DFT-PBEsol gives scandium orthoniobate (C2/m, #12) a volume of 14 Å³ per atom. DFT (r2SCAN) predicts that NdMgSn (I4/mmm) has a unscreened plasma energy of free electrons of 2.93 eV, a least unscreened plasma energy over polarisations of 2.06 eV, a lowest plasmon of 13.05 eV, a sunlight absorbed by an opaque piece of 52 %, a daylight through a 10 nm film of 30 % and a width of hyperbolic range of 0.00 eV.